At the r2SCAN meta-GGA level, orthorhombic CsCu₅S₃ (Pmma, orthorhombic) shows a shear modulus of 16.5 GPa, a Young's modulus of 43.7 GPa, a Poisson ratio of 0.32, a density of 5.39 g/cm³, a hydrostatic bulk modulus of 39.0 GPa and a universal anisotropy index of 1.3.
At the WC level, ZrSi2 (Cmcm) shows a density of states within about 0.2 eV of the Fermi level of 0.236 states/eV per atom.
According to r2SCAN+U, monoclinic Ca₂MnTiO₆ (P2₁/c, monoclinic) (temperature: 600 K) has a frequency below which heat is carried in 100 nm grains (50%) of 103 cm-1 and a frequency below which heat is carried in 100 nm grains (90%) of 372 cm-1.
At the DFT (PBEsol) level, rhombohedral CsPbF₃ shows a theoretical band gap of 3.26 eV.
At the DFT (PBEsol) level, tetragonal LaAgGa₆ (P4/mmm, tetragonal) shows a lowest optical phonon at the zone centre (negative if imaginary) of 39.88 cm⁻¹, a resistivity from phonons at 300 K (in the basal plane) of 17.55 μΩ cm, a resistivity from phonons at 300 K (along c) of 29.81 μΩ cm, an electron-phonon coupling constant λ of 0.342 and an electrons' mean free path at 300 K of 11.77 nm.
According to r2SCAN meta-GGA, tetragonal Ti₃Mn₂ (P4/mmm, tetragonal) has a nearest neighbours (Ti–Mn) of 2.57 Å and a nearest neighbours (Ti–Ti) of 2.87 Å.
At the r2SCAN+U level, trigonal SrZnCoF₆ (P3̄1c, trigonal) shows a net magnetic moment of 0.33 μB/atom.
According to r2SCAN+U and HSE06, rhombohedral CuFeF₆ (R3̄, rhombohedral) has a highest polar longitudinal frequency of 655 cm-1.
According to r2SCAN+U, orthorhombic PbFeO(BO₃) (Pnma, orthorhombic) has an electron density of states mass of 13 m_e, an effective density of conduction states at 300 K of 1.2e+21 per cm³, a distance to the next conduction band of its spin of 0.00 eV, a hole mass of 7.1 m_e, a hole density of states mass of 12 m_e and an effective density of valence states at 300 K of 1e+21 per cm³.
According to r2SCAN+rVV10 shifted to the HSE06 gap, orthorhombic Rb₂PdBr₃F (Amm2, orthorhombic) has a theoretical onset above band gap of 0.70 eV, an onset of direct absorption at 10 per μm of 3.96 eV, a direct absorption at 589 nm of 0.00 per μm and an efficiency of an ideal solar cell 0.5 μm thick by direct absorption of 2.7 %.
According to r2SCAN+rVV10, cubic GaN(110) on a LiO(112̄0) substrate has a work of separation of 1.78 J/m², a shortest distance across of 1.94 Å and an interface dipole of 2.27 eV.
According to r2SCAN meta-GGA, a Ti₃Ir/F-terminated diamond(001) stack has an interface energy of -1.97 J/m².
According to r2SCAN meta-GGA, orthorhombic CaLaAl₃O₇ (Cmm2, orthorhombic) (temperature: 300 K) has a frequency below which heat is carried in 100 nm grains (50%) of 78 cm-1 and a frequency below which heat is carried in 100 nm grains (90%) of 438 cm-1.
At the HSE06 hybrid DFT level, InAl2As3 (Imm2) (-3.6% biaxial strain in the (001) plane) shows a volume of 23.6 Å³/atom.
According to HSE06 hybrid DFT, a Zn antisite on the Ga site (ZnGa) in monoclinic InGaZnO₄ (P2/m, monoclinic) (atomically ordered alloy) (remark: shallow levels aren't counted) has a highest stable charge of 1 e and a lowest stable charge of -1 e.
At the r2SCAN+rVV10 level, 1T-VSe₂ shows a barrier to sliding of 2.46 meV/Å² and a barrier to sliding, at the harder gap if there are two of 2.46 meV/Å².
At the r2SCAN meta-GGA level, a small electron polaron in trigonal BaGeTeO₆ (P312, trigonal) shows a trapping energy of 0.48 eV, a level below conduction band of 1.98 eV, a distortion energy of 1.50 eV and a hopping barrier of 0.41 eV.
At the r2SCAN meta-GGA level, tetragonal HfZr₂AuN (P4/mmm, tetragonal) shows a unscreened plasma energy of free electrons of 3.89 eV, a least unscreened plasma energy over polarisations of 3.67 eV, a lowest plasmon of 3.72 eV, a width of clear window above plasmon of 0.00 eV, a sunlight absorbed by an opaque piece of 48 % and a daylight through a 10 nm film of 20 %.
At the r2SCAN meta-GGA level, monoclinic Ti₃O₃N₂ (Cm, monoclinic) shows a largest shear thickness coupling k2 of 0.8 %, a largest clamped film e31f of 0.72 C/m² and a largest harvesting figure of 1.1 GPa.
At the the study of doping limits (r2SCAN+rVV10, against HSE06's band edges) level, NaLiAl3SbTe4 (P1) shows a p-type doping limit above the valence-band top of 0.97 eV, a n-type doping limit below the conduction-band bottom of 0.93 eV and a lower doping limit of 0.93 eV.
At the r2SCAN+rVV10 with HSE06 band edges level, Ir(001) in contact with wolframite-structured ZnWO₄(010) shows an electron barrier of 0.860 eV.
According to r2SCAN meta-GGA, rhombohedral CaLa₂Ir (R3m, rhombohedral) has a theoretical band gap with spin-orbit coupling of 0.00 eV.
At the PBEsol+DMFT at 600 K, paramagnetic level, ε-Fe₂N shows a mass enhancement by DMFT of 4.24, an electronic heat capacity coefficient γ by DMFT, per formula unit of 55.2 mJ/(mol K²), an instantaneous local moment by DMFT of 2.46 μB, a lasting local moment by DMFT of 1.81 μB and a paramagnet's gap by DMFT of 0.0 eV.
At the r2SCAN+rVV10 level, amorphous Si₀.₅₆Zr₀.₂₃Sr₀.₁₆Mg₀.₀₅O₀.₆₄₈N₀.₇₆₁ (remark: a learned potential made the glass) shows a Cahill-Pohl minimum thermal conductivity at 300 K of 1.1 W/(m K), a Cahill-Pohl minimum thermal conductivity at high temperature of 1.3 W/(m K), a longitudinal speed of sound of 6.43 km/s and a transverse speed of sound of 3.51 km/s.